Calculations on rhombohedral W₃TeSe₅ (space group R3m) (elements: metals) with r2SCAN+rVV10 yield an energy of the cheapest swap of two unlike atoms of 7.41 eV.

With r2SCAN+rVV10, we obtain for orthorhombic Y₂MgTe (space group Cmcm) an energy of the cheapest swap of two unlike atoms of 1.21 eV.

Calculations on monoclinic Be₂Sn₂AsP₃ (space group C2) with HSE06 yield an energy of the cheapest swap of two unlike atoms of 1.06 eV.

With r2SCAN, we obtain for Hg₂Nb₂O₇ pyrochlore an energy of the cheapest swap of two unlike atoms of 2.71 eV.

With r2SCAN+rVV10, we obtain for Heusler Ni₂MnAl an energy of the cheapest swap of two unlike atoms of 0.49 eV.

Calculations on Ba2TeSe5 (space group Cmm2) (elements: metals) with r2SCAN yield an energy of the cheapest swap of two unlike atoms of 2.91 eV.

With r2SCAN+rVV10, we obtain for BaIn2Te4 (space group Cccm) (elements: metals) an energy of the cheapest swap of two unlike atoms of 3.28 eV.

Calculations on orthorhombic MnAlB (space group Cmcm) (elements: metals) with r2SCAN yield an energy of the cheapest swap of two unlike atoms of 1.32 eV.

With r2SCAN, we obtain for SrCaCdP2 (space group Cmc21) an energy of the cheapest swap of two unlike atoms of 0.45 eV.